DFT results

magnesia, interstitial Cr, growth conditions giving the lowest defect formation energy by r2SCAN with HSE06 band edges -> ΔHf (EF = E_VBM + Eg/2) 8.49 eV
monoclinic HgCd2Se3 in No. 9, Li at the Hg position, growth conditions giving the lowest defect formation energy by r2SCAN+rVV10 with HSE06 band edges -> ΔHf (EF = E_VBM + Eg/2) 0.41 eV
monoclinic bismuth(III) arsenate in No. 14, Si at the As position, growth conditions giving the lowest defect formation energy by r2SCAN with HSE06 band edges (remark: further charges may be stable) -> ΔHf (EF = E_VBM + Eg/2) 0.36 eV
BiIrSe in P213, S on Se's site, in the growth that favours it most by r2SCAN with HSE06 band edges -> ΔHf (EF = E_VBM + Eg/2) 0.09 eV
rhombohedral SrLaSbTe in No. 160, Zr at the La position, growth conditions giving the lowest defect formation energy by r2SCAN+rVV10 with HSE06 band edges -> ΔHf (EF = E_VBM + Eg/2) 0.63 eV
zinc-blende GaAs in F-43m, Ce on Ga's site, in the growth that favours it most by r2SCAN with HSE06 band edges -> ΔHf (EF = E_VBM + Eg/2) 2.99 eV
trigonal SnB2O3F2 in No. 157, vacancy on the O sublattice, growth conditions giving the lowest defect formation energy by r2SCAN+rVV10 with HSE06 band edges (remark: further charges may be stable) -> ΔHf (EF = E_VBM + Eg/2) 3.04 eV
monoclinic KAgHfTe2Se in No. 11, Tb at the Ag position, growth conditions giving the lowest defect formation energy by r2SCAN+rVV10 with HSE06 band edges (remark: further charges may be stable) -> ΔHf (EF = E_VBM + Eg/2) 2.36 eV